DFT results

| Crystal | Symmetry | Functional | Real dielectric function ε_1(633 nm) | Imaginary permittivity ε″ at 633 nm |
|---|---|---|---|---|
| YSc6Se8 | Fm-3m | r²SCAN | 0.30 | 1.2 |
| ordered Li2Mg0.5Zn0.5Pt | P-4m2 | r²SCAN | -14 | 12 |
| ordered Hf0.5Ti0.5Pd2Al | P-6m2 | r²SCAN | 3.4 | 19 |
| Mn2AlSi | I4/mmm | r²SCAN | 4.4 | 22 |
| La2Ni3IrGe4 | P4mm | r²SCAN | -3.3 | 14 |
| Y3PdTe2 | C2/m | r2SCAN+rVV10 | 4.9 | 5.3 |
| LaAg4Zn | F-43m | r²SCAN | -13 | 21 |
| Sc2AlGe2 | Immm | r²SCAN | 2.4 | 19 |
| HgPdRh2O6 | Cmmm | r²SCAN | 11 | 4.2 |
| YTiIr2Al | I-4m2 | r²SCAN | 5.9 | 16 |
| Pd7SnSb2As2 | I4/mmm | r²SCAN | -14 | 24 |
| Sc3ZrGe2C2 | P3m1 | r²SCAN | 0.33 | 20 |
| Er6Zn23Ge | Fm-3m | r²SCAN | -3.8 | 25 |
| Zr2Pd2In | P4/mbm | r²SCAN | 5.6 | 22 |
| Sr4Zn2In | R-3m | r²SCAN | -7.2 | 9.5 |
| La4BiAs2P | P2/m | r2SCAN+rVV10 | 7.6 | 8.4 |
| Sc2IrZn | Fm-3m | r²SCAN | 0.24 | 8.9 |
| Y2IrZnC | P4/mmm | r²SCAN | -0.26 | 18 |
| LaRu3Si2 | P6/mmm | r²SCAN | 7.5 | 20 |
| Sr2PdPtN | P4/mmm | r²SCAN | 1.0 | 14 |
| CaPtSn | Pnma | r²SCAN | -4.0 | 12 |
| NiPtCu6 | P4/mmm | r²SCAN | -9.9 | 18 |
| SrGa3Ge | I4mm | r²SCAN | 3.6 | 23 |
| TiTa3N4 | Pm-3m | r²SCAN | -25 | 6.1 |